We ran DFT-PBEsol on NbRuAgAl (space group I-4m2) and found that its elastic constant C44 is 51.76 GPa.
We ran r2SCAN+rVV10 on Cs2TeS2 (space group Imm2) and found that its formation energy is -1.0 eV/atom.
When NiRu (101) (space group P4/mmm) (t_film = 17.0 Å) is calculated with AM05 (remark: doubtful: it includes the strain energy of another functional's geometry), the surface energy is 2.5 J/m2.
When Cs2RuH5 (space group C2/m) is calculated with DFT-HSE06, the calculated band gap is 2.6 eV.
We ran DFT-PBE on NiPt2B2 (0001) (space group R-3m) (spin-paired calculation) and found that its surface energy is 1.5 J/m2.
When Gd2SnSe2I4 (space group P-3m1) is calculated with r2SCAN+rVV10, the magnetic moment is 0.0 μB/atom.
We ran r2SCAN+U on BaFe4O7 (space group Pm) and found that its largest atomic moment is 3.80 μB, its magnetisation is 0.00 T and its lead of parallel spins over the best other order is -209 meV per magnetic atom.
We ran DFT-r2SCAN on Ta6Ni16Si7 (space group Fm-3m) and found that its formation energy is -0.6 eV/atom.
We ran PBE+D3(BJ) on a two-dimensional (2D) nanosheet of hexagonal GaTe (2-layer) and found that its cleavage energy is 0.3 J/m2.
We ran DFT-PBEsol on RuRhSiAs (space group Pmn21) and found that its formation energy is -0.6 eV/atom.
When Cu2InGaTe4 (space group I-4) is calculated with DFT-PBEsol, the volume is 28 Å³/atom.
When Ba2CrOsO6 (space group P-6m2) is calculated with DFT-r2SCAN, the formation energy is -2.4 eV/atom.